Calculated properties

r2SCAN+U gives brownmillerite Cr2Ca2O5 (at T = 600 K) a phononic part of the thermal conductivity for heat flow along the crystallographic a axis of 2.3 W m-1 K-1, a κ_L,b of 2.3 W m-1 K-1 and a κ_ph ∥ c of 2.1 W m-1 K-1.

r2SCAN meta-GGA predicts that LiKSi2O5 (P2_1) (at T = 300 K) has a lattice contribution to the thermal conductivity of 2.5 W m-1 K-1, a κ_lat without phonon-isotope scattering of 2.5 W m-1 K-1, a phonon thermal conductivity κ_ph in grains of size 100 nm of 2.2 W m-1 K-1, a lattice contribution to the thermal diffusivity of 1.2 mm²/s, a C_V/V of 2.10 MJ/(m³ K) and an anharmonic phonon line width in % of frequency (heat-capacity-weighted average) of 2.7.

r2SCAN+rVV10 predicts that HgNa4P2 (R-3m) (at T = 300 K) has a lattice contribution to the thermal conductivity of 2.4 W m-1 K-1, a κ_lat without phonon-isotope scattering of 2.4 W m-1 K-1, a phonon thermal conductivity κ_ph in grains of size 100 nm of 1.8 W m-1 K-1, a lattice contribution to the thermal diffusivity of 1.6 mm²/s, a C_V/V of 1.52 MJ/(m³ K) and an anharmonic phonon line width in % of frequency (heat-capacity-weighted average) of 3.7.

r2SCAN+rVV10 predicts that In2AgSbTe2 (Cmc2_1) (at T = 300 K) has a lattice contribution to the thermal conductivity of 1.5 W m-1 K-1, a κ_lat without phonon-isotope scattering of 1.5 W m-1 K-1, a phonon thermal conductivity κ_ph in grains of size 100 nm of 0.95 W m-1 K-1, a lattice contribution to the thermal diffusivity of 1.3 mm²/s, a C_V/V of 1.18 MJ/(m³ K) and an anharmonic phonon line width in % of frequency (heat-capacity-weighted average) of 3.7.

r2SCAN meta-GGA gives GaCaLiN2 (P2_1/c) (at T = 300 K) a lattice contribution to the thermal conductivity of 8.1 W m-1 K-1, a κ_lat without phonon-isotope scattering of 8.2 W m-1 K-1, a phonon thermal conductivity κ_ph in grains of size 100 nm of 5.0 W m-1 K-1, a lattice contribution to the thermal diffusivity of 3.0 mm²/s, a C_V/V of 2.70 MJ/(m³ K) and an anharmonic phonon line width in % of frequency (heat-capacity-weighted average) of 1.7.

r2SCAN+rVV10 gives Bi6PbTe10 (R-3m) (at T = 300 K) a lattice contribution to the thermal conductivity of 1.2 W m-1 K-1, a κ_lat without phonon-isotope scattering of 1.2 W m-1 K-1, a phonon thermal conductivity κ_ph in grains of size 100 nm of 0.97 W m-1 K-1, a lattice contribution to the thermal diffusivity of 1.0 mm²/s, a C_V/V of 1.17 MJ/(m³ K) and an anharmonic phonon line width in % of frequency (heat-capacity-weighted average) of 2.4.

r2SCAN meta-GGA gives Ca4TbO10B3 (Cm) (at T = 300 K) a lattice contribution to the thermal conductivity of 1.5 W m-1 K-1, a phonon thermal conductivity κ_ph in grains of size 100 nm of 1.4 W m-1 K-1, a lattice contribution to the thermal diffusivity of 0.65 mm²/s and a C_V/V of 2.30 MJ/(m³ K).

r2SCAN+U predicts that FeRhF6 (R-3) (at 600 K) has a phononic part of the thermal conductivity for heat flow along the crystallographic a axis of 5.5 W m-1 K-1, a κ_L,b of 5.5 W m-1 K-1 and a κ_ph ∥ c of 8.0 W m-1 K-1.

r2SCAN meta-GGA predicts that BaPd2S4 (P21/m) (at 300 K) has a phononic part of the thermal conductivity for heat flow along the crystallographic a axis of 2.6 W m-1 K-1, a κ_L,b of 3.7 W m-1 K-1 and a κ_ph ∥ c of 2.2 W m-1 K-1.

r2SCAN+U gives FeMgF5 (P2_1/c) (at T = 300 K) a phononic part of the thermal conductivity for heat flow along the crystallographic a axis of 2.4 W m-1 K-1, a κ_L,b of 2.6 W m-1 K-1 and a κ_ph ∥ c of 2.0 W m-1 K-1.

r2SCAN meta-GGA gives sillimanite (Al2SiO5) (Pnma) (at 600 K) a phononic part of the thermal conductivity for heat flow along the crystallographic a axis of 6.7 W m-1 K-1, a κ_L,b of 14 W m-1 K-1 and a κ_ph ∥ c of 6.5 W m-1 K-1.

r2SCAN+rVV10 predicts that ordered In0.25Ga0.75Se (P6_3mc) (at T = 300 K) has a phononic part of the thermal conductivity for heat flow along the crystallographic a axis of 16 W m-1 K-1, a κ_L,b of 16 W m-1 K-1 and a κ_ph ∥ c of 0.69 W m-1 K-1.

r2SCAN+rVV10 predicts that Ag3Sm2CsTe5 (Cmcm) (at T = 300 K) has a phononic part of the thermal conductivity for heat flow along the crystallographic a axis of 0.98 W m-1 K-1, a κ_L,b of 0.58 W m-1 K-1 and a κ_ph ∥ c of 0.71 W m-1 K-1.

r2SCAN+rVV10 predicts that MgZrSe3 (P21/m) (at 600 K) has a lattice contribution to the thermal conductivity of 1.3 W m-1 K-1, a κ_lat without phonon-isotope scattering of 1.3 W m-1 K-1, a phonon thermal conductivity κ_ph in grains of size 100 nm of 1.1 W m-1 K-1, a lattice contribution to the thermal diffusivity of 0.76 mm²/s, a C_V/V of 1.70 MJ/(m³ K) and an anharmonic phonon line width in % of frequency (heat-capacity-weighted average) of 6.1.

r2SCAN meta-GGA gives Ta2MgS4 (Imm2) (at T = 600 K) a phononic part of the thermal conductivity for heat flow along the crystallographic a axis of 9.5 W m-1 K-1, a κ_L,b of 2.8 W m-1 K-1 and a κ_ph ∥ c of 8.8 W m-1 K-1.

r2SCAN meta-GGA predicts that Ga4MnZnS8 (C2) (at T = 300 K) has a lattice contribution to the thermal conductivity of 11 W m-1 K-1, a κ_lat without phonon-isotope scattering of 11 W m-1 K-1, a phonon thermal conductivity κ_ph in grains of size 100 nm of 4.8 W m-1 K-1, a lattice contribution to the thermal diffusivity of 6.3 mm²/s, a C_V/V of 1.73 MJ/(m³ K) and an anharmonic phonon line width in % of frequency (heat-capacity-weighted average) of 0.96.

r2SCAN+rVV10 gives AgRbTe (P6_3/mmc) (at T = 300 K) a phononic part of the thermal conductivity for heat flow along the crystallographic a axis of 1.8 W m-1 K-1, a κ_L,b of 1.8 W m-1 K-1 and a κ_ph ∥ c of 0.85 W m-1 K-1.

r2SCAN meta-GGA predicts that CuPt-ordered Ga2AsP (R3m) (at 300 K) has a phononic part of the thermal conductivity for heat flow along the crystallographic a axis of 43 W m-1 K-1, a κ_L,b of 43 W m-1 K-1 and a κ_ph ∥ c of 39 W m-1 K-1. As measured, GaP0.5As0.5 (alloy, F-43m) has a thermal conductivity of 0.14 W/(cm K) (polycrystal, 273 K, Te-, Se- or Si-doped, n = 2-4e18 cm-3).

r2SCAN+rVV10 gives ordered MoTe1.5Se0.5 (P3m1) (at T = 600 K) a lattice contribution to the thermal conductivity of 9.4 W m-1 K-1, a κ_lat without phonon-isotope scattering of 9.7 W m-1 K-1, a phonon thermal conductivity κ_ph in grains of size 100 nm of 5.9 W m-1 K-1, a lattice contribution to the thermal diffusivity of 5.6 mm²/s, a C_V/V of 1.68 MJ/(m³ K) and an anharmonic phonon line width in % of frequency (heat-capacity-weighted average) of 0.86.

r2SCAN+rVV10 gives LuCsSe2 (R-3m) (at T = 600 K) a phononic part of the thermal conductivity for heat flow along the crystallographic a axis of 1.5 W m-1 K-1, a κ_L,b of 1.5 W m-1 K-1 and a κ_ph ∥ c of 1.1 W m-1 K-1.

r2SCAN meta-GGA predicts that Pt2Ba5O9 (P321) (at T = 300 K) has a lattice contribution to the thermal conductivity of 1.8 W m-1 K-1, a κ_lat without phonon-isotope scattering of 1.8 W m-1 K-1, a phonon thermal conductivity κ_ph in grains of size 100 nm of 1.4 W m-1 K-1, a lattice contribution to the thermal diffusivity of 0.84 mm²/s, a C_V/V of 2.09 MJ/(m³ K) and an anharmonic phonon line width in % of frequency (heat-capacity-weighted average) of 2.0.

r2SCAN+U predicts that NiPt(BO3)2 (R-3) (at 600 K) has a phononic part of the thermal conductivity for heat flow along the crystallographic a axis of 16 W m-1 K-1, a κ_L,b of 16 W m-1 K-1 and a κ_ph ∥ c of 9.0 W m-1 K-1.

r2SCAN+rVV10 gives NbS2Br2 (C2/m) (at T = 600 K) a phononic part of the thermal conductivity for heat flow along the crystallographic a axis of 2.8 W m-1 K-1, a κ_L,b of 3.8 W m-1 K-1 and a κ_ph ∥ c of 0.80 W m-1 K-1.

r2SCAN meta-GGA predicts that PrSc3(BO3)4 (C2/c) (at 300 K) has a phononic part of the thermal conductivity for heat flow along the crystallographic a axis of 3.3 W m-1 K-1, a κ_L,b of 3.8 W m-1 K-1 and a κ_ph ∥ c of 2.4 W m-1 K-1.